First-principles data

orthorhombic C<sub>10</sub>H<sub>10</sub>Br<sub>2</sub>CdN<sub>2</sub> (Pnnm) was studied in r2SCAN+rVV10, where its energy offset between the first and second valence bands equals 0.00 eV.
Within r2SCAN+rVV10, monoclinic Tl<sub>2</sub>CS<sub>3</sub> (C2/c) is found to have an energy offset between the first and second valence bands of 0.01 eV.
Within r2SCAN+rVV10, TlZnBr3 (P1) is found to have an energy offset between the first and second valence bands of 0.06 eV.
Within DFT-r2SCAN, trigonal Sr<sub>3</sub>Ga<sub>3</sub>Ge<sub>2</sub>NbO<sub>14</sub> (P321) is found to have an energy offset between the first and second valence bands of 0.00 eV.
rhombohedral TlSc(BO<sub>3</sub>)<sub>2</sub> (R-3) was studied in DFT-r2SCAN, where its energy offset between the first and second valence bands equals 0.41 eV.
orthorhombic Ba<sub>3</sub>CaGe<sub>2</sub> (barium calcium germanide) (Ibam) was studied in DFT-r2SCAN, where its energy offset between the first and second valence bands equals 0.05 eV.
Within r2SCAN+rVV10, orthorhombic K<sub>2</sub>HgBr<sub>2</sub>Cl<sub>2</sub> (Pbam) is found to have an energy offset between the first and second valence bands of 0.00 eV.
Within r2SCAN+rVV10, monoclinic Ca<sub>2</sub>PbHgCl<sub>8</sub> (calcium lead mercury chloride) (P2/m) is found to have an energy offset between the first and second valence bands of 0.51 eV.
Within r2SCAN+rVV10, triclinic C<sub>12</sub>H<sub>14</sub>N<sub>4</sub>O<sub>6</sub>Zn (P-1) is found to have an energy offset between the first and second valence bands of 0.24 eV.
Within r2SCAN+rVV10, monoclinic Zn<sub>2</sub>Sn<sub>2</sub>As<sub>3</sub>P (C2) is found to have an energy offset between the first and second valence bands of 0.00 eV.
Within r2SCAN+rVV10, orthorhombic RbPtPaTe<sub>3</sub> (rubidium platinum protactinium telluride) (Cmcm) is found to have an energy offset between the first and second valence bands of 0.08 eV.
Within r2SCAN+rVV10, C16H10O5 (Pc) is found to have an energy offset between the first and second valence bands of 0.00 eV.